DFT results

Task: estimate the r2SCAN result for Ba3Au (P4/mmm).
Answer: interband ε2 at 3 eV 3.7 and interband ε2 at 5 eV 3.4

Q: What does r2SCAN give for Ag2GeAsSe4 (P1)?
A: The interband ε2 at 3 eV is 14 and the interband ε2 at 5 eV is 8.3.

Q: What does r2SCAN give for Sr3Mg9Zn2 (Immm)?
A: The interband ε2 at 0.5 eV is 97, the interband ε2 at 0.75 eV is 67, the interband ε2 at 1 eV is 40, the interband ε2 at 1.25 eV is 23, the interband ε2 at 1.5 eV is 20 and the interband ε2 at 2 eV is 11.

Q: What does r2SCAN give for La2NiAg (P4/mmm)?
A: The interband ε2 at 3 eV is 11 and the interband ε2 at 5 eV is 6.9.

Q: What does r2SCAN+rVV10 give for Cs2TlTeSe (P21/m)?
A: The interband ε2 at 0.5 eV is 1.3, the interband ε2 at 0.75 eV is 0.31, the interband ε2 at 1 eV is 0.03, the interband ε2 at 1.25 eV is 0.64, the interband ε2 at 1.5 eV is 0.81 and the interband ε2 at 2 eV is 1.5.

Q: What does r2SCAN give for WMo2 (C2/m)?
A: The interband ε2 at 3 eV is 24 and the interband ε2 at 5 eV is 26.

Q: What does r2SCAN give for NbCo2Zn (P4/mmm)?
A: The interband ε2 at 3 eV is 19 and the interband ε2 at 5 eV is 12.

Task: estimate the r2SCAN result for LaMgCu4 (F-43m).
Answer: interband ε2 at 0.5 eV 54, interband ε2 at 0.75 eV 57, interband ε2 at 1 eV 44, interband ε2 at 1.25 eV 34, interband ε2 at 1.5 eV 29 and interband ε2 at 2 eV 16

Q: What does r2SCAN give for ordered HfAs0.75P0.25 (P-3m1)?
A: The interband ε2 at 3 eV is 9.3 and the interband ε2 at 5 eV is 11.

Q: What does r2SCAN give for TbPd2Ga (Pnma)?
A: The interband ε2 at 3 eV is 12 and the interband ε2 at 5 eV is 5.6.

Task: estimate the r2SCAN result for Pd2AuGa (Fmmm).
Answer: interband ε2 at 0.5 eV 54, interband ε2 at 0.75 eV 56, interband ε2 at 1 eV 57, interband ε2 at 1.25 eV 52, interband ε2 at 1.5 eV 35 and interband ε2 at 2 eV 25

Q: What does r2SCAN give for Ba3Al2Ge4 (C2/m)?
A: The interband ε2 at 0.5 eV is 8.2, the interband ε2 at 0.75 eV is 8.2, the interband ε2 at 1 eV is 11, the interband ε2 at 1.25 eV is 16, the interband ε2 at 1.5 eV is 18 and the interband ε2 at 2 eV is 18.